Ba3FeWN5 in Pnma was studied in PET-OMat, harmonic, at constant volume, on a structure that the potential relaxed and DFT didn't, where its harmonic heat capacity at 298 K by a learned potential equals 205 J/(mol K).
Ni2SbP in No. 62 was studied in PET-MAD, harmonic, at constant volume, on a structure that the potential relaxed and DFT didn't, where its harmonic heat capacity at 298 K by a learned potential equals 91.6 J/(mol K).